DFT results

Crystal & Space group & Method & Unit cell volume (Z = 4) [Å³] & Volume per atom [Å³] \\
\hline
CaThTcH6 & F-43m & r²SCAN & 388.8 & 10.80 \\